PBE+rVV10L gives ilmenite-type cobalt titanate (remark: other calculations of this phase find no net moment) a magnetic moment per formula unit of 3.0 μB.

r2SCAN+rVV10 predicts that trigonal CsTlRhCl₆ (P312, No. 149) has a magnetic moment per formula unit of 0.00 μB.

r²SCAN predicts that orthorhombic Tl₂PdSe₂ (Pbam, No. 55) has a magnetic moment per formula unit of 0.00 μB.

r²SCAN gives monoclinic Zr₄Fe₂In₅ (P2/m, No. 10) a magnetic moment per formula unit of 1.82 μB.

GGA-PBEsol gives ScTiCu (Cmmm) (remark: doubtful) a magnetic moment per formula unit of 0.17 μB.

GGA-PBE gives trigonal Co₂Pd (P3̄m1, No. 164) a magnetic moment per formula unit of 3.81 μB.

r2SCAN+rVV10 predicts that FeOF (P31m) has a magnetic moment per formula unit of 1.67 μB.

r2SCAN+U gives lanthanum orthoferrite (LaFeO₃) a magnetic moment per formula unit of 0.00 μB.